r²SCAN gives LaPd2Zn4 (space group #136) a Pd NQCC (absolute value) of 250 MHz, a highest pure quadrupole resonance frequency of palladium of 74.8 MHz, a principal component of the electric field gradient at the zinc site of 4.80 ×10²¹ V/m², a ηQ(Zn) of 0.20, a Zn NQCC (absolute value) of 14.2 MHz and a highest pure quadrupole resonance frequency of zinc of 4.22 MHz.
r²SCAN predicts that La2Bi2Ti3O12 (space group #42) has a Bi NQCC (absolute value) of 461 MHz and a highest pure quadrupole resonance frequency of bismuth of 76.6 MHz.
r²SCAN gives Hf3Co2RhGa3 (space group #189) a Ga NQCC (absolute value) of 20.4 MHz and a highest pure quadrupole resonance frequency of gallium of 10.3 MHz.
r²SCAN gives YNi3AlB (space group P6/mmm) an Al NQCC (absolute value) of 7.98 MHz, a highest pure quadrupole resonance frequency of aluminum of 2.39 MHz, a principal component of the electric field gradient at the boron site of -0.06 ×10²¹ V/m², a ηQ(B) of 0.00, a B NQCC (absolute value) of 0.054 MHz and a highest pure quadrupole resonance frequency of boron of 0.027 MHz.
r²SCAN gives ErBi2O4Cl (space group #123) an O NQCC (absolute value) of 3.87 MHz and a highest pure quadrupole resonance frequency of oxygen of 1.03 MHz.
r²SCAN predicts that Pd2Au5In (space group #55) has an In NQCC (absolute value) of 122 MHz and a highest pure quadrupole resonance frequency of indium of 20.3 MHz.
r²SCAN gives Sc2HfN2 (space group #166) a Hf NQCC (absolute value) of 94.1 MHz, a highest pure quadrupole resonance frequency of hafnium of 20.2 MHz, a principal component of the electric field gradient at the nitrogen site of 0.08 ×10²¹ V/m², a ηQ(N) of 0.00, a N NQCC (absolute value) of 0.038 MHz and a highest pure quadrupole resonance frequency of nitrogen of 0.028 MHz.
r²SCAN predicts that HfNF (space group #166) has a N NQCC (absolute value) of 0.210 MHz, a highest pure quadrupole resonance frequency of nitrogen of 0.157 MHz, a principal component of the electric field gradient at the fluorine site of 2.68 ×10²¹ V/m² and a ηQ(F) of 0.00.
r²SCAN predicts that SrAuAl (space group #129) has an Al NQCC (absolute value) of 0.516 MHz and a highest pure quadrupole resonance frequency of aluminum of 0.155 MHz.
r²SCAN gives Sc2CoAl8 (space group #123) a Co NQCC (absolute value) of 10.5 MHz and a highest pure quadrupole resonance frequency of cobalt of 2.25 MHz.
r2SCAN+U predicts that CoGeO3 (space group #148) has a Ge NQCC (absolute value) of 9.58 MHz, a highest pure quadrupole resonance frequency of germanium of 1.60 MHz, a principal component of the electric field gradient at the oxygen site of -7.36 ×10²¹ V/m², a ηQ(O) of 0.50, an O NQCC (absolute value) of 4.56 MHz and a highest pure quadrupole resonance frequency of oxygen of 1.31 MHz.
r²SCAN predicts that Sc3Au2In3 (space group P-62m) has an In NQCC (absolute value) of 152 MHz and a highest pure quadrupole resonance frequency of indium of 25.3 MHz.